{"compound": "MgZrIr2", "space_group": "P4/mmm", "method": "r²SCAN", "Vzz at the Mg nucleus [×10²¹ V/m²]": 0.05, "asymmetry parameter η of the Mg EFG tensor": 0.00, "Mg quadrupolar coupling magnitude [MHz]": 0.264, "max. NQR freq. (Mg) [MHz]": 0.079, "Vzz at the Zr nucleus [×10²¹ V/m²]": -2.48, "asymmetry parameter η of the Zr EFG tensor": 0.00}
{"compound": "C18H18N2O6", "space_group": "P-1, No. 2", "method": "r²SCAN+rVV10", "Vzz at the N nucleus [×10²¹ V/m²]": -7.96, "asymmetry parameter η of the N EFG tensor": 0.28, "N quadrupolar coupling magnitude [MHz]": 3.93, "max. NQR freq. (N) [MHz]": 3.23}
{"compound": "B2Mg3O8Pd", "space_group": "C2/m, No. 12", "method": "r²SCAN", "Vzz at the B nucleus [×10²¹ V/m²]": 2.75, "asymmetry parameter η of the B EFG tensor": 0.57, "B quadrupolar coupling magnitude [MHz]": 2.70, "max. NQR freq. (B) [MHz]": 1.42}
{"compound": "CoIn2Mg", "space_group": "Imm2, No. 44", "method": "r²SCAN", "Vzz at the Mg nucleus [×10²¹ V/m²]": 1.71, "asymmetry parameter η of the Mg EFG tensor": 0.19, "Mg quadrupolar coupling magnitude [MHz]": 8.21, "max. NQR freq. (Mg) [MHz]": 2.44, "Vzz at the Co nucleus [×10²¹ V/m²]": -6.27, "asymmetry parameter η of the Co EFG tensor": 0.25}
{"compound": "Na2PaTe4Y", "space_group": "P2/m, No. 10", "method": "r²SCAN+rVV10", "Vzz at the Y nucleus [×10²¹ V/m²]": -0.50, "asymmetry parameter η of the Y EFG tensor": 0.58}
{"compound": "Ba2S8Zr3", "space_group": "C2/m, No. 12", "method": "r²SCAN+rVV10", "Vzz at the Ba nucleus [×10²¹ V/m²]": -10.5, "asymmetry parameter η of the Ba EFG tensor": 0.13, "Ba quadrupolar coupling magnitude [MHz]": 60.1, "max. NQR freq. (Ba) [MHz]": 30.1}
{"compound": "Ce2FHTe2", "space_group": "P-6m2, No. 187", "method": "r²SCAN", "Vzz at the F nucleus [×10²¹ V/m²]": -5.66, "asymmetry parameter η of the F EFG tensor": 0.00}
{"compound": "Ti8VBi2", "space_group": "C2/m", "method": "r²SCAN", "Vzz at the V nucleus [×10²¹ V/m²]": -5.35, "asymmetry parameter η of the V EFG tensor": 0.57, "V quadrupolar coupling magnitude [MHz]": 6.73, "max. NQR freq. (V) [MHz]": 1.39, "Vzz at the Bi nucleus [×10²¹ V/m²]": -11.9, "asymmetry parameter η of the Bi EFG tensor": 0.78}